DFT results

RuPdGaAl [Pmmm] was studied in r2SCAN, where its reflectance at a wavelength of 450 nm equals 44 %, its reflectance at a wavelength of 550 nm equals 44 %, its reflectance at a wavelength of 633 nm equals 55 % and its reflectance at a wavelength of 650 nm equals 55 %. Cu2Fe3S3 [I-4m2] was studied in r2SCAN, where its formation energy from the elements equals -0.07 eV atom⁻¹. C$_{12}$H$_{10}$CuN$_{12}$ [P$\bar{1}$, #2] was studied in r2SCAN+rVV10, where its electron density-of-states effective mass equals 11 mₑ, its 300 K effective density of conduction-band states N$_{C}$ equals 9.3e+20 cm⁻³, its spacing of the two lowest conduction bands in the spin channel of the CBM equals 1.64 eV, its spin splitting between the conduction band edges equals 1.67 eV, its hole effective mass equals 5.8 mₑ and its m*$_{DOS}$,h equals 4.8 mₑ. Bromine at the sulfur position (Br$_{\mathrm{S}}$) in In$_{6}$S$_{7}$ [P2$_{1}$/m, #11] (Wyckoff position 2e at (0.56, 0.25, 0.59)) was studied in HSE06, where its (+/0) defect level above the top of the valence band equals 0.81 eV and its (+/0) defect level below the bottom of the conduction band equals 0.00 eV. Within r2SCAN+rVV10, PbSnS2 [Pmc21] is found to have a V/N of 25.2 A^3/atom. Within TPSS, TaAs [I4$_{1}$md, #109] is found to have a V/N of 17.4 A^3/atom. K3Pu(BO3)2 [C2/m] was studied in r2SCAN shifted to the HSE06 gap, where its principal refractive index at 589 nm (axis inclined 18° to c) equals 1.65, its refractive index n at 11° from [100] (λ = 589 nm) equals 1.70 and its refractive index for 589 nm light polarised at an angle of 3° to the b-axis equals 1.70. A pair made of vanadium at the silicon position and a missing silicon atom in 4H-SiC was studied in r2SCAN (remark: V_Si–v_Si(-4) may not be converged; V_Si–v_Si can rearrange into a lower defect; v_Si can rearrange into a lower defect), where its pairing energy ((V$_{\mathrm{Si}}$–Va$_{\mathrm{Si}}$)′′′′ from V$_{\mathrm{Si}}$′ + Va$_{\mathrm{Si}}$′′′, energy cost of separating the pair) equals -0.05 eV.